We ran HSE06 on S vacancy in Na6MgS4 in P63mc (site 2b at 1/3 2/3 0.06) (remark: further charges may be stable) and found that its transition level above valence band (+2/+1) is 1.92 eV, its transition level below conduction band (+2/+1) is 1.64 eV, its transition level above valence band (+1/0) is 2.54 eV and its transition level below conduction band (+1/0) is 1.02 eV.